Computed values

Compound  Symmetry  Theory  Result
BiMgO2F  P4mm  r2SCAN+rVV10  high-frequency edge of the phonon DOS 633 cm⁻¹; frequency of the highest longitudinal optical (LO) mode at the Γ point 632 cm⁻¹; phonon band center 315 cm⁻¹; θ_D (from mean phonon frequency) 604 K; maximum phonon gap width Δω_max 22 cm⁻¹; ZPE 58.5 meV atom⁻¹
Li5TaO5  C2/m  r²SCAN  high-frequency edge of the phonon DOS 886 cm⁻¹; frequency of the highest longitudinal optical (LO) mode at the Γ point 828 cm⁻¹; phonon band center 391 cm⁻¹; θ_D (from mean phonon frequency) 750 K; maximum phonon gap width Δω_max 28 cm⁻¹; ZPE 72.7 meV atom⁻¹
CdSb2O6  P-31m  r²SCAN  high-frequency edge of the phonon DOS 698 cm⁻¹; frequency of the highest longitudinal optical (LO) mode at the Γ point 698 cm⁻¹; phonon band center 381 cm⁻¹; θ_D (from mean phonon frequency) 730 K; maximum phonon gap width Δω_max 95 cm⁻¹; ZPE 70.8 meV atom⁻¹
Ba4Mn3O7(BO3)  Amm2, No. 38  r2SCAN+U  high-frequency edge of the phonon DOS 1318 cm⁻¹; frequency of the highest longitudinal optical (LO) mode at the Γ point 1318 cm⁻¹; phonon band center 332 cm⁻¹; θ_D (from mean phonon frequency) 638 K; maximum phonon gap width Δω_max 233 cm⁻¹; ZPE 61.8 meV atom⁻¹
In2TeSe4  I4/m, No. 87  r2SCAN+rVV10  high-frequency edge of the phonon DOS 245 cm⁻¹; phonon band center 126 cm⁻¹; θ_D (from mean phonon frequency) 242 K; maximum phonon gap width Δω_max 0 cm⁻¹; ZPE 23.5 meV atom⁻¹; mass-specific isochoric heat capacity at 298 K 0.250 J/(g K)
Mg3PdO2(BO3)2  C2/m, No. 12  r²SCAN  high-frequency edge of the phonon DOS 1535 cm⁻¹; frequency of the highest longitudinal optical (LO) mode at the Γ point 1483 cm⁻¹; phonon band center 513 cm⁻¹; θ_D (from mean phonon frequency) 984 K; maximum phonon gap width Δω_max 173 cm⁻¹; ZPE 95.4 meV atom⁻¹
barium cobalt ruthenium oxide Ba3CoRu2O9  Cmcm, No. 63  r2SCAN+U  high-frequency edge of the phonon DOS 736 cm⁻¹; phonon band center 301 cm⁻¹; θ_D (from mean phonon frequency) 577 K; maximum phonon gap width Δω_max 17 cm⁻¹; ZPE 55.9 meV atom⁻¹; mass-specific isochoric heat capacity at 298 K 0.374 J/(g K)
ε-Ti2N  -  r²SCAN  high-frequency edge of the phonon DOS 642 cm⁻¹; phonon band center 360 cm⁻¹; θ_D (from mean phonon frequency) 691 K; maximum phonon gap width Δω_max 99 cm⁻¹; ZPE 67.0 meV atom⁻¹; mass-specific isochoric heat capacity at 298 K 0.524 J/(g K)